With r2SCAN, we obtain for wurtzite GaN (space group P63mc) (+4.5% shear strain between [0001] and [1-100]) a min. optical phonon freq. at Γ (imag. as negative) of 136.8 cm^-1, a lattice thermal conductivity at 300 K, averaged over x, y and z of 224.9 W/(m K), an in-plane (⊥ c) lattice thermal conductivity at 300 K of 229.1 W/(m K), a phonon thermal conductivity along the c-axis at 300 K of 216.6 W/(m K) and an average lattice thermal conductivity of the isotopically pure crystal at 300 K of 312.4 W/(m K). In the lab, GaN (P63mc) shows a thermal conductivity of 2 W/(cm K) (single crystal, 1e+18 carriers per cm³, in the basal plane, 298 K, n-type, laser flash). In the lab, unstrained GaN (P63mc) shows a thermal conductivity of 200 W/(m K) (along c). In the lab, unstrained GaN (wurtzite, P63mc) shows a thermal conductivity of 2 W/(cm K).

Calculations on the cadmium vanadium oxide CdVO3 (space group Cmcm) with PET-OMat-S (machine-learned potential) yield a min. optical phonon freq. at Γ (imag. as negative) of 71.95 cm^-1.

Calculations on Cd2Hg2SeTe3 (space group P3m1) with PBEsol yield a min. optical phonon freq. at Γ (imag. as negative) of 18.95 cm^-1.

With r2SCAN, we obtain for intermetallic YCu4Ag (space group F-43m) a min. optical phonon freq. at Γ (imag. as negative) of 107.5 cm^-1, a λe-ph of 0.355 and an electron mean free path at 300 K of 6.747 nm.

With r2SCAN, we obtain for GeNb3C3Sn (space group R3m) a min. optical phonon freq. at Γ (imag. as negative) of -28.93 cm^-1.

With r2SCAN, we obtain for Mg2Si (magnesium silicide) (space group Fm-3m) (uniaxially strained by -1.2% along [001]) a min. optical phonon freq. at Γ (imag. as negative) of 264.8 cm^-1.

Calculations on Tl2Te (space group P-3m1) with HSE06 yield a min. optical phonon freq. at Γ (imag. as negative) of 48.45 cm^-1.

With GFN1-xTB (tight binding), we obtain for the titanium sulfide Ti4S5 (space group I4/m) a min. optical phonon freq. at Γ (imag. as negative) of -26.04 cm^-1.

With MACE-MPA-0 (machine-learned potential), we obtain for SnGe3Si6 (space group I-4m2) a min. optical phonon freq. at Γ (imag. as negative) of 65.08 cm^-1.

With PBEsol, we obtain for YRhSe (space group F-43m) a min. optical phonon freq. at Γ (imag. as negative) of 130.5 cm^-1.

Calculations on TiC (titanium monocarbide) (space group P-6m2) with HSE06 yield a min. optical phonon freq. at Γ (imag. as negative) of -180.9 cm^-1.

Calculations on InGa3As2Sb2 (space group Amm2) (at a pressure of 2 GPa) with PET-OMAD-S (machine-learned potential) yield a min. optical phonon freq. at Γ (imag. as negative) of 34.25 cm^-1.

With HSE06, we obtain for the gold tin antimonide AuSnSb2 (space group Cmmm) (at a pressure of 1 GPa) a min. optical phonon freq. at Γ (imag. as negative) of 41.43 cm^-1.

Calculations on RbCdClBr2 (space group P21/m) (-1.5% isotropic strain within the (001) plane) with PBEsol yield a min. optical phonon freq. at Γ (imag. as negative) of 38.97 cm^-1, a mean clamped-ion dielectric constant of 3.392 and a n∞ (orientational average) of 1.842.

With SevenNet-0 (machine-learned potential), we obtain for MgInBr2Cl (space group P4/mmm) (uniaxially strained by +1% along [110]) a min. optical phonon freq. at Γ (imag. as negative) of -49.37 cm^-1.

Calculations on the indium molybdenum oxide In6MoO12 (space group R-3) with PBEsol yield a min. optical phonon freq. at Γ (imag. as negative) of 62.98 cm^-1, a mean clamped-ion dielectric constant of 5.907, a n∞ (orientational average) of 2.430 and a birefringence (ne − no) of -0.093.

With r2SCAN, we obtain for NaS (sodium disulfide) (space group P-1) a min. optical phonon freq. at Γ (imag. as negative) of 94.25 cm^-1, a mean clamped-ion dielectric constant of 3.385 and a n∞ (orientational average) of 1.840.

Calculations on HgZn5S4Te2 (space group Cm) with r2SCAN yield a min. optical phonon freq. at Γ (imag. as negative) of 34.13 cm^-1.

Calculations on AlNbO4 (aluminium niobate) (space group P2/c) with PBEsol yield a min. optical phonon freq. at Γ (imag. as negative) of 152.5 cm^-1, a mean clamped-ion dielectric constant of 5.051 and a n∞ (orientational average) of 2.247.

Calculations on MgSc2GeO6 (space group P-3m1) with GAM yield a min. optical phonon freq. at Γ (imag. as negative) of 10.95 cm^-1.

Calculations on Ca2Zn3STe4 (space group R3m) with MACE-MPA-0 (machine-learned potential) yield a min. optical phonon freq. at Γ (imag. as negative) of 21.85 cm^-1.

With rigid-ion Morse (force field), we obtain for the strontium copper oxide SrCu2O2 (space group I41/amd) (remark: doubtful: it relaxed to a cell whose proportions differ from the given one's by over 8%) a min. optical phonon freq. at Γ (imag. as negative) of -63.59 cm^-1.

With MACE-MPA-0 (machine-learned potential), we obtain for U2PtC2 (space group I4/mmm) a min. optical phonon freq. at Γ (imag. as negative) of 82.96 cm^-1.

With PET-OMAD-S (machine-learned potential), we obtain for Zr3Co (space group Cmcm) (+0.75% shear strain between [010] and [001]) a min. optical phonon freq. at Γ (imag. as negative) of 77.12 cm^-1.

With PET-OMat-S (machine-learned potential), we obtain for intermetallic TiNbMoZn (space group P4mm) (uniaxially strained by -1% along [001]) a min. optical phonon freq. at Γ (imag. as negative) of 133.4 cm^-1.

With HSE06+D3(BJ), we obtain for CuC2P3 (space group Cmcm) (remark: doubtful: it relaxed to a cell whose proportions differ from the given one's by over 8%) a min. optical phonon freq. at Γ (imag. as negative) of -35.35 cm^-1.

With r²SCAN+rVV10, we obtain for MoTiSe2Te2 (space group P2/m) a min. optical phonon freq. at Γ (imag. as negative) of 98.40 cm^-1.

With MACE-MPA-0 (machine-learned potential), we obtain for Ca3SO6 (space group R-3) a min. optical phonon freq. at Γ (imag. as negative) of 131.8 cm^-1.

Calculations on the titanium tin selenide TiSn2Se6 (space group P-31m) (in the TiSn2S6 lattice) with rVV10 yield a min. optical phonon freq. at Γ (imag. as negative) of -48.60 cm^-1.

Calculations on In2TeO6 (indium tellurate) (space group Cmce) with MACE-MPA-0+D3(BJ) (machine-learned potential) yield a min. optical phonon freq. at Γ (imag. as negative) of -120.4 cm^-1.

With HSE06, we obtain for Sc3As2S (space group Immm) (-1% biaxial strain in the (100) plane) a min. optical phonon freq. at Γ (imag. as negative) of 118.9 cm^-1.

Calculations on the lanthanum manganese germanide LaMnGe (space group P4/nmm) with PBEsol yield a min. optical phonon freq. at Γ (imag. as negative) of 78.39 cm^-1.